Computed values

| Formula | Symmetry | Functional | Calculated band gap Eg [eV] |
|---|---|---|---|
| Na2Sc2TiSe6 | C2/m | hybrid DFT (HSE06) | 1.3 |